Computed values

When cubic perovskite CaSnO3 [Pm-3m] is calculated with SevenNet-l3i5+D3(BJ) (machine-learned potential), the unit cell volume is 66.02 Å³ and the number of atoms in the cell is 5.

When CoPd$_{4}$Ni$_{3}$ [P3m1] is calculated with EAM (force field), the cell volume (Z = 1) is 105.3 Å³.

When kagome-staircase Ni$_{3}$V$_{2}$O$_{8}$ is calculated with PBE+D3 (remark: D3 may have made this false), the unit cell volume (52 atoms) is 549.6 Å³.

We ran OFR2 on Na3SeH [Pm-3m] and found that its cell volume (Z = 1) is 88.50 Å³ and its volume per atom is 17.70 Å³.

We ran r2SCANh on Mg$_{2}$PAs$_{3}$ [Cmc2$_{1}$] and found that its unit-cell volume is 581.1 Å³, its number of formula units Z is 4 and its volume per atom is 24.21 Å³.

We ran r2SCAN+rVV10 on VCl2F2 [P2/c] and found that its cell volume V is 188.9 Å³ and its number of formula units Z is 2.

We ran GGA-PBEsol on TiBr$_{2}$ [Fm$\bar{3}$m] and found that its volume of the conventional unit cell (Z = 4) is 276.5 Å³.

When NiAs-type CrTe [P63/mmc] is calculated with LDA, the unit cell volume (4 atoms) is 78.58 Å³.

When LaCu$_{4}$In [Cmmm] is calculated with r²SCAN, the unit cell volume is 209.2 Å³ and the number of atoms in the cell is 12.

We ran GGA-PBEsol on BaSr$_{3}$Ta$_{4}$Ir$_{4}$ [I4mm] and found that its cell volume V is 606.0 Å³ and its number of formula units Z is 2.

We ran r²SCAN on Cs$_{5}$TlSc$_{2}$(BO$_{3}$)$_{4}$ [P$\bar{1}$] and found that its volume of the conventional unit cell (Z = 2) is 912.5 Å³.

When KBiO$_{2}$ [C2/c] is calculated with HSE, the cell volume V is 315.4 Å³, the number of atoms in the cell is 16 and the volume per atom is 19.71 Å³.

When TaW$_{5}$ [P$\bar{1}$] is calculated with GGA-PBEsol, the volume of the conventional unit cell (6 atoms) is 95.72 Å³.

When Ta$_{2}$MnRu [Fm$\bar{3}$m] is calculated with HSE, the unit cell volume (Z = 4) is 238.4 Å³.

We ran optB88-vdW on Ta$_{3}$Nb$_{4}$W [Pmmm] and found that its conventional cell volume (Z = 1) is 142.8 Å³.

When Na$_{2}$SrPuF$_{8}$ [I$\bar{4}$m2] is calculated with r2SCAN+U, the conventional cell volume is 342.2 Å³, the number of formula units Z is 2 and the volume per atom is 14.26 Å³.

We ran r²SCAN on Gd$_{3}$CoAl$_{3}$Ge$_{2}$ [P$\bar{6}$2m] and found that its unit-cell volume is 176.4 Å³ and its number of atoms in the cell is 9.

We ran r²SCAN on Ta$_{3}$Co$_{3}$Al$_{2}$ [R32] and found that its volume of the unit cell (hexagonal axes) is 339.2 Å³ and its number of formula units Z is 3.

When Zr$_{4}$O [R$\bar{3}$] is calculated with GGA-PBEsol, the volume of the unit cell (hexagonal axes, 45 atoms) is 832.0 Å³ and the volume per atom is 18.49 Å³.

When post-perovskite MgSiO$_{3}$ is calculated with GGA-PBEsol, the cell volume V (Z = 4) is 163.5 Å³.

We ran r²SCAN on PbSbTe$_{2}$ [P4/mmm] and found that its conventional cell volume is 132.4 Å³ and its number of atoms in the cell is 4.

When V$_{2}$W$_{3}$ [R$\bar{3}$m] is calculated with GGA-PBEsol, the volume of the conventional unit cell (hexagonal axes, Z = 3) is 218.1 Å³.

We ran HISS on BaSr3In4P4 [I4mm] and found that its conventional cell volume is 723.9 Å³ and its number of formula units Z is 2.

We ran r²SCAN on cubic HfO$_{2}$ [Fm$\bar{3}$m] and found that its cell volume (12 atoms) is 127.4 Å³.